DFT results

- YFe2N6 (yttrium iron nitride) (No. 191): PBEsol+DMFT Sommerfeld parameter γ 5.139 mJ/(mol K²)
- Rb2GeI2Cl2 (Cmcm): a learned potential, harmonic, at constant volume, without any electrons' part, on a structure that the potential relaxed and DFT didn't harmonic vibrational heat capacity at T = 298 K using a machine-learning force field (MLFF) 170.8 J/(mol K)
- Ba2Ir3CuSb4 (P-4m2): r2SCAN E_hull 63 meV per atom, cohesive energy 4.52 eV per atom, electronic density of states at the Fermi level N(EF) 0.50 per eV per atom, bare Sommerfeld coefficient 11.8 mJ/(mol K²), density ρ 9.98 g/cm³, formation energy with SOC -0.556 eV per atom
- Np2AsH2S (No. 164): r2SCAN E_hull 11 meV per atom, cohesive energy 4.45 eV per atom, electronic density of states at the Fermi level N(EF) 0.88 per eV per atom, bare Sommerfeld coefficient 12.42 mJ/(mol K²), density ρ 9.74 g/cm³, formation energy with SOC -1.224 eV per atom
- Co2AuTe4 (cobalt gold telluride) (No. 227): r2SCAN E_hull 0.0 meV per atom, cohesive energy 3.29 eV per atom, electronic density of states at the Fermi level N(EF) 0.32 per eV per atom, bare Sommerfeld coefficient 5.25 mJ/(mol K²), density ρ 8.44 g/cm³, formation energy with SOC -0.150 eV per atom
- CoB (P63/mmc): PBEsol+DMFT Sommerfeld parameter γ 1.154 mJ/(mol K²); vs observed: CoB (Pnma): Sommerfeld coefficient 0.66 mJ/(mol K²)
- BaRhSiO6 (P312): PBEsol+DMFT Sommerfeld parameter γ 37.332 mJ/(mol K²)
- Zr-Mn-Pd compound Zr3Mn2Pd (No. 123): r2SCAN E_hull 94 meV per atom, cohesive energy 4.84 eV per atom, electronic density of states at the Fermi level N(EF) 0.74 per eV per atom, bare Sommerfeld coefficient 10.44 mJ/(mol K²), density ρ 7.21 g/cm³
- Zr-Mn-Ni-Al compound ZrMnNiAl5 (No. 107): r2SCAN E_hull 55 meV per atom, cohesive energy 4.42 eV per atom, electronic density of states at the Fermi level N(EF) 0.57 per eV per atom, bare Sommerfeld coefficient 10.64 mJ/(mol K²), density ρ 4.70 g/cm³
- In2AlCrO6 (indium aluminum chromium oxide) (No. 146): r2SCAN+U Cv (T = 50 K) 19 J/(mol K), Cv (T = 100 K) 60 J/(mol K), Cv (T = 200 K) 139 J/(mol K), Cv (T = 298 K) 184 J/(mol K), Cv (T = 600 K) 229 J/(mol K), Cv (T = 1000 K) 242 J/(mol K)
- Sc2MnRu5B2 (P4/mbm): r2SCAN E_hull 0.0 meV per atom, cohesive energy 6.04 eV per atom, electronic density of states at the Fermi level N(EF) 0.64 per eV per atom, bare Sommerfeld coefficient 15.1 mJ/(mol K²), density ρ 8.58 g/cm³
- Cu6Sn5:Fe,Zn (6 Fe_Cu per 12 Cu sites, 4 Zn_Sn per 10 Sn sites): r2SCAN (remark: it fails the test of stability) volumetric change from elements to compound -0.582 %, formation energy 0.118 eV/atom, energy relative to the lowest-energy decomposition products 0.17 eV/atom